Simulation summary

orthorhombic ScNiGa2 in Cmcm, orthorhombic was studied in r²SCAN, where its r2SCAN resistivity of a square wire of width 8 nm at room temperature equals 24.9 μΩ·cm.